DFT results

[r2SCAN] GeHf2O8Zr (space group I-42m): unit cell volume = 261.1 Å³, number of formula units Z = 2, volume per atom = 10.88 Å³
[Stillinger-Weber (force field)] Cd2SSe (space group P-4m2): conventional cell volume = 104.9 Å³, number of formula units Z = 1
[PET-OMat-S+D3(BJ) (machine-learned potential)] Hf2S5Se3Sn2 (space group P3m1): cell volume = 279.3 Å³, number of formula units Z = 1, volume per atom = 23.28 Å³
[PET-OMat-S (machine-learned potential)] tetragonal perovskite SRO (space group I4/mcm): unit cell volume (20 atoms) = 248.4 Å³, volume per atom = 12.42 Å³
[r2SCAN] wolframite indium tantalate: cell volume = 145.1 Å³, number of atoms in the cell = 12, volume per atom = 12.09 Å³
[SevenNet-0 (machine-learned potential)] ordered Cs2Sr0.5Ca0.5MgBi2 (space group C2) (remark: doubtful: it relaxed to a cell whose proportions differ from the given one's by over 8%): unit cell volume = 1071 Å³, number of atoms in the cell = 24
[r2SCAN0] GdScO3 (gadolinium scandate) (space group Pnma): cell volume (20 atoms) = 247.8 Å³
[PBEsol] high quartz (silicon dioxide): cell volume (Z = 3) = 124.5 Å³, volume per atom = 13.83 Å³
[r2SCAN] Al10BeGeMgO24Zn5 (space group Cm): volume of the unit cell (84 atoms) = 784.6 Å³
[r2SCAN] TiTa2Si6 (space group C222): unit-cell volume (Z = 2) = 256.7 Å³
[r2SCAN+rVV10] NaPrTe2 (space group Fd-3m): conventional cell volume = 2131 Å³, number of formula units Z = 16
[r2SCAN+rVV10] Ba2I6Sr (space group P-62m): unit cell volume (9 atoms) = 358.1 Å³
[PBE+D3(BJ)] SSeV (space group P63mc): unit cell volume (6 atoms) = 105.3 Å³, volume per atom = 17.55 Å³
[r2SCAN+rVV10] Au3CoSn4 (space group P-3m1): unit-cell volume (8 atoms) = 165.6 Å³
[PBE] C2HfSi (space group P63mc): cell volume (Z = 2) = 107.1 Å³, volume per atom = 13.39 Å³
[PBEsol] Cu2SeSnTe3Zn (space group Ama2): cell volume V = 853.7 Å³, number of atoms in the cell = 32, volume per atom = 26.68 Å³